Simulation summary

LaCOB (Ca₄LaO(BO₃)₃) (Cm, monoclinic), substitutional N impurity at the O site (N_O), site 4b, x/a = 0.32, y/b = 0.27, z/c = 0.95
functional: r²SCAN with HSE06 band edges
(1+/0) charge transition level above the VBM: 0.72 eV
donor ionization energy (1+/0): 5.34 eV
acceptor ionization energy (0/1-): 2.52 eV
(0/1-) charge transition level below the CBM: 3.54 eV

Fe2 Mo1 P12 (Pbcn, orthorhombic), substitutional S impurity at the P site (S_P), 8d site (0.2, 0.03, 0.5)
functional: hybrid DFT (HSE06)
remark: further charges may be stable
(1+/0) charge transition level above the VBM: 0.62 eV
donor ionization energy (1+/0): 0.01 eV

Sr2LaGaO5 (Fmmm), Sr vacancy, site 8f at 0.25 0.25 0.25
functional: r²SCAN with HSE06 band edges
remark: further charges may be stable
(2+/1-) charge transition level above the VBM: 0.09 eV
(2+/1-) charge transition level below the CBM: 4.90 eV
(1-/2-) charge transition level above the VBM: 0.91 eV
(1-/2-) charge transition level below the CBM: 4.08 eV

rubidium cadmium trichloride (RbCdCl₃) (Pnma, orthorhombic), antisite Rb on the Cd sublattice (Rb_Cd)
functional: hybrid DFT (HSE06)
acceptor ionization energy (0/1-): 0.97 eV
(0/1-) charge transition level below the CBM: 4.15 eV